First-principles data

Calculations on Sc₂SbS (R3̄m, #166) with optB88-vdW (remark: doubtful: it includes the strain energy of another functional's geometry) yield a formation energy of -1.51 eV per atom.
Calculations on Co₂AlSi₂ (P3̄m1, #164) with r2SCAN meta-GGA yield a formation energy of -0.47 eV per atom.
Calculations on WRh₄Pt₄ (I4/mmm, #139) with r2SCAN meta-GGA yield a formation energy of -0.21 eV per atom.
With r2SCAN meta-GGA, we obtain for La2AlWN5 (Ima2) a formation energy of -1.34 eV per atom.